Computed values

| crystal | space group | functional | energy difference ΔE with respect to the I-4 ordered configuration [meV/atom] |
|---|---|---|---|
| CaMgPb2P4 | I-42m | GGA-PBEsol | 23.87 |